According to r2SCAN meta-GGA, tetragonal Al2IrO6 in P4_2/mnm has a cell volume of 170.5 Å³ and a number of formula units Z of 2. According to r2SCAN meta-GGA, ThMnPN in P4/nmm has a cell volume (Z = 2) of 144.2 Å³. According to EAM (force field), cubic WNi3 in Pm-3m has a cell volume (4 atoms) of 46.75 Å³. According to r2SCAN meta-GGA, IrCo2PtSi4 in Pmmm has a cell volume (8 atoms) of 98.06 Å³. According to r2SCAN meta-GGA, monoclinic PbGeAs2O8 in C2/m has a cell volume of 320.2 Å³ and a number of atoms in the cell of 24. At the MACE-MPA-0 (machine-learned potential) level, rhombohedral CaBi2ZrO6 in R-3 shows a cell volume (hexagonal axes, 30 atoms) of 477.4 Å³. According to HSE06 hybrid DFT, tetragonal Ca2Ir4InSi3 in P-4m2 has a cell volume of 176.2 Å³ and a number of formula units Z of 1. According to DFT-LDA, monoclinic AlB2N2Sb in Cm has a cell volume of 182.7 Å³, a number of formula units Z of 2 and a volume per atom of 15.23 Å³. At the HISS level, tetragonal Zr4CuGa in I422 shows a cell volume of 237.0 Å³ and a number of formula units Z of 2. According to HSE06 hybrid DFT, trigonal Mg2Pt2Sc2O9 in P-3c1 has a cell volume of 330.9 Å³ and a number of formula units Z of 2. According to DFT (PBE), rhombohedral YLuAl2O6 in R32 has a cell volume (hexagonal axes, Z = 3) of 307.6 Å³ and a volume per atom of 10.25 Å³. According to DFT (PBE), trigonal Ga4Al2N5P in P3m1 has a cell volume of 151.7 Å³, a number of atoms in the cell of 12 and a volume per atom of 12.64 Å³. According to r2SCAN+rVV10, rhombohedral MgIn2Se2S2 in R-3m has a cell volume (hexagonal axes) of 535.7 Å³ and a number of formula units Z of 3. At the r2SCAN meta-GGA level, HfZrSn in I4/mmm shows a cell volume (Z = 4) of 270.7 Å³. At the r2SCAN meta-GGA level, monoclinic NaYZnWO6 in P2_1 shows a cell volume (20 atoms) of 230.0 Å³. At the r2SCAN+rVV10 level, triclinic C14H10ClNO6 in P-1 shows a cell volume (Z = 2) of 636.8 Å³ and a volume per atom of 9.950 Å³.